Crystal & Space group & Functional & Magnetic polarization J [T] \\
\hline
Rb3MoF6 & #14 & r2SCAN+U & 0.18 \\